Compound; Space group; System; lab value; Functional; B_0 [GPa]
Hf3VN4; P4/mmm; -; -; GGA-PBEsol; 294
Sn3STe2; P-3m1; -; -; GGA-PBEsol; 51
CoPt2ScO6; Imma, no. 74; -; -; r2SCAN+U; 229
TiRu2Ta; P4/mmm, no. 123; -; -; GGA-PBEsol; 254
TiAl2; Cmcm, no. 63; -; -; GGA-PBEsol; 110
diamond cubic Si; Fd-3m, no. 227; at 8 GPa; Si (Fd-3m) at ambient pressure: bulk modulus = 100 GPa (single crystal, 298 K, from single-crystal elastic constants); GGA-PBEsol; 126
ScZnGa; P63/mmc, no. 194; -; -; r²SCAN; 91
chalcopyrite LiGaTe2; -; -; -; r²SCAN; 30
ordered Sn0.5Ge0.5Te; P4/mmm, no. 123; -; -; r²SCAN; 48
beta1-NiZn; -; -; -; PET-OMAD-S (machine-learned potential); 161
CoVAsO6; P42nm, no. 102; -; -; GGA-PBE; 214
ordered Sc0.5In0.5N; I-42d, no. 122; -; -; PET-OMat-S (machine-learned potential); 125